Calculations on pyrite-type GeN$_2$ (space group #205) with r²SCAN yield a main Raman peak position of 965 1/cm, a percent area of the most intense Raman band of 92, a Raman efficiency of the strongest peak of 500 ×10⁻⁹ per cm per sr, a total Raman scattering efficiency of 540 ×10⁻⁹ per cm per sr and an isotropic average of the electronic dielectric tensor of 6.70.